crystal & symmetry & theory & energy above hull [meV/atom] & cohesive energy [eV/atom] & states at Fermi level [per eV per atom] & unenhanced Sommerfeld coefficient [mJ/(mol K²)] & density [g/cm³] & formation energy with spin-orbit coupling [eV/atom] \\
\hline
magnesium platinum antimonide Mg$_{5}$Pt$_{6}$Sb & Immm & r2SCAN & 50 & 4.56 & 0.25 & 7.0 & 12.25 & -0.750 \\